formula & space group & case & method & mean electron mass [m_e] \\
\hline
C$_4$Cl$_3$CoO$_4$Ge & R3, rhombohedral & - & mBJ & 6.29 \\
MnCrO4 & Cmcm & - & r²SCAN+U & 0.99 \\
RuHfI$_6$ & P$\bar{3}$1m, trigonal & - & r²SCAN+D3(BJ) & 1.08 \\
LiBaF4 & P-1 & - & r²SCAN & 21.00 \\
C5H6N2NiO6 & P-1 & - & r²SCAN+U+rVV10 & 3.40 \\
InLi$_5$O$_4$ & P2/m, monoclinic & - & r²SCAN & 0.55 \\
GeSi$_2$As$_3$ & C2/m, monoclinic & - & r²SCAN+rVV10 & 0.36 \\
sodium hydrogen selenide (NaHSe) & P2$_1$/m, monoclinic & applied [001]–[010] shear of +1.5% & optB86b-vdW & 0.27 \\
TcLi$_2$O$_4$ & I$\bar{4}$2d, tetragonal & - & r²SCAN & 2.40 \\
La4N2Se3 & Pnma & - & r²SCAN+rVV10 & 1.10 \\
CuGa2PS2 & I-4m2 & +4.5% uniaxial strain along [001] & LDA & 0.10 \\
SnBa$_3$As$_4$ & Pnma, orthorhombic & - & r²SCAN+rVV10 & 0.86 \\
CsMnO2 & C2/c & - & r²SCAN+U & 0.91 \\
BiPbAsSe$_5$ & P$\bar{1}$, triclinic & - & GGA-PBEsol & 0.30 \\
Cs3CdGe2Br9 & P-3m1 & - & r²SCAN+rVV10 & 0.22 \\
BaCa2ZnSe4 & Cmcm & - & r²SCAN+rVV10 & 0.41 \\